Within MACE-MPA-0+D3(BJ) (machine-learned potential), the potassium rubidium zinc selenide KRb3Zn2Se4 in Cm is found to have a volume of the conventional unit cell (20 atoms) of 613.1 Å³.